Calculations on K2UBr6 in #225 with HSE06 (remark: doubtful) yield a DOS within ~0.2 eV of E_F of 0.918 states/eV per atom and a spin polarisation of the electronic states near the Fermi level of 100 %.
With r2SCAN, we obtain for Cr3Si5B in Cmcm a crystallographic density D_x of 5.17 g/cm^3, a decomposition energy ΔE_d (compound minus competing phases) of 37 meV/atom, a cohesive energy of 4.69 eV atom⁻¹ and a total density of states (TDOS) at E_F of 0.11 per eV per atom.
With r2SCAN, we obtain for CaPdF4 in #140 (at a temperature of 600 K) a cubic force at classical thermal amplitudes (% of harmonic) of 28, a percentage share of four-phonon interactions in the scattering of heat-conducting phonons of 11 and a 100 × κ_C/(κ_P + κ_C) of 17.
Calculations on K3B6O10Br in R3m (at 600 K) with r2SCAN yield a κ_L ∥ a (within one 100 nm grain) of 1.5 W/mK, a single-grain lattice thermal conductivity κ_l (b axis, 100 nm grain) of 1.5 W/mK and a lattice thermal conductivity along the c axis within a single 100 nm grain of 1.3 W/mK.
With r2SCAN, we obtain for Sr3Si2O7 in #139 a magnetic moment of 0.00 Bohr magnetons per atom.
With r²SCAN+rVV10, we obtain for Tl2PbCeI8 in #10 an average net Bader charge per Tl atom of 0.60 e, an average net Bader charge per Pb atom of 1.03 e, an average net Bader charge per Ce atom of 1.85 e and an average net Bader charge per I atom of -0.51 e.
Calculations on BiVO4 in #5 with r2SCAN yield a mean Bader atomic volume of bismuth of 20.4 Å^3, a mean Bader atomic volume of vanadium of 7.3 Å^3 and a mean Bader atomic volume of oxygen of 16.2 Å^3.
Calculations on K2CrHf2S6 in C2/m with r2SCAN yield an EFG tensor eigenvalue V_zz for K of -2.53 ×10²¹ V/m², an asymmetry parameter η of the K EFG tensor of 0.13, a magnitude of e²qQ/h at the K site of 3.69 MHz, a frequency of the uppermost K NQR line of 1.85 MHz, an EFG tensor eigenvalue V_zz for Cr of 7.09 ×10²¹ V/m² and an asymmetry parameter η of the Cr EFG tensor of 0.30.